Calculated properties

crystal; symmetry; functional; result
Ba2EuPaO6; P21/c; r²SCAN; "electron effective mass along b 14 m0; effective electron mass at 23° to the [101] direction 14 m0; effective electron mass at 12° to the [10−1] direction 16 m0"
AgSbSCl2; Cmcm; r2SCAN+rVV10; "m_e* along a 0.18 m0; effective mass of electrons along the crystallographic c axis 0.41 m0; electron effective mass along b 8.0 m0"
Eu2YTaO7; Cmcm; r²SCAN; "m_e* along a 7.8 m0; effective mass of electrons along the crystallographic c axis 13 m0; electron effective mass along b 14 m0"
Ga2SiTe; I-42d; r2SCAN+rVV10; "electron mass m* in the basal (ab) plane 0.29 m0; effective mass of electrons along the crystallographic c axis 0.84 m0"
CuCdZnF6; P-31c; r²SCAN; electron mass m* in the basal (ab) plane 17 m0
RbPbI2F; P4/mmm; r2SCAN+rVV10; "electron mass m* in the basal (ab) plane 0.16 m0; effective mass of electrons along the crystallographic c axis 3.0 m0"
CsMnICl6; C2; r2SCAN+U+rVV10; "electron effective mass along b 3.9 m0; m_e* at 2° from the (100) plane normal 10 m0; m_e* at 2° from c 50 m0"
Na2TlInF6; R3; r²SCAN; "electron mass m* in the basal (ab) plane 0.81 m0; effective mass of electrons along the crystallographic c axis 0.88 m0"
GaPuO4(OH)2; P-1; r²SCAN; "effective electron mass at 16° to the [1−1−1] direction 6.2 m0; effective electron mass at 16° to the [1−11] direction 10 m0; effective electron mass at 24° to the [110] direction 13 m0"
Li2MnP4O12; Pnma; r2SCAN+U; "electron effective mass along b 0.53 m0; effective mass of electrons along the crystallographic c axis 0.58 m0; m_e* along a 0.64 m0"
AuI; Cmme; r2SCAN+rVV10; "effective mass of electrons along the crystallographic c axis 0.31 m0; m_e* along a 0.40 m0; electron effective mass along b 1.0 m0"
C10H24Mn2O14; P-1; r2SCAN+rVV10; "effective electron mass at 18° to the [10−1] direction 3.8 m0; effective electron mass at 19° to the [101] direction 5.8 m0; electron effective mass m* along a direction tilted 8° from the reciprocal axis b* 28 m0"
LiTlSnBr6; P-31c; r2SCAN+rVV10; "electron mass m* in the basal (ab) plane 1.6 m0; effective mass of electrons along the crystallographic c axis 0.99 m0"
BaNi(SO4)2; C2/m; r2SCAN+U; "electron effective mass along b 32 m0; electron effective mass along [10−1] 49 m0"
NaCu2VSe4; P-42m; r2SCAN+rVV10; "electron mass m* in the basal (ab) plane 3.8 m0; effective mass of electrons along the crystallographic c axis 2.2 m0"
IrTe6Cl3; R-3c; r2SCAN+rVV10; "electron mass m* in the basal (ab) plane 1.3 m0; effective mass of electrons along the crystallographic c axis 0.34 m0"
Ca2InRuO6; P21/c; r²SCAN; "effective mass of electrons at an angle of 14° to the normal of the ab plane 1.6 m0; conduction-band effective mass at 14° from the a axis 2.0 m0; electron effective mass along b 2.1 m0"
FrNa2AsS4; I-42m; r2SCAN+rVV10; "electron mass m* in the basal (ab) plane 1.1 m0; effective mass of electrons along the crystallographic c axis 0.68 m0"
RbTlIBr; P4/mmm; r2SCAN+rVV10; "electron mass m* in the basal (ab) plane 0.32 m0; effective mass of electrons along the crystallographic c axis 0.91 m0"
BaNi2In8O15; Cmc21; r2SCAN+U; "electron effective mass along b 0.25 m0; effective mass of electrons along the crystallographic c axis 0.25 m0; m_e* along a 0.26 m0"
Rb2Li2HfTe4; C222; r2SCAN+rVV10; "m_e* along a 0.70 m0; effective mass of electrons along the crystallographic c axis 1.3 m0; electron effective mass along b 1.8 m0"
K2OsCOBr5; Pnma; r2SCAN+rVV10; electron effective mass along b 13 m0
KInGa2Cl8; P-3m1; r2SCAN+rVV10; "electron mass m* in the basal (ab) plane 0.44 m0; effective mass of electrons along the crystallographic c axis 3.8 m0"
FeGeMoO6; P42nm; r2SCAN+U; "electron mass m* in the basal (ab) plane 3.8 m0; effective mass of electrons along the crystallographic c axis 21 m0"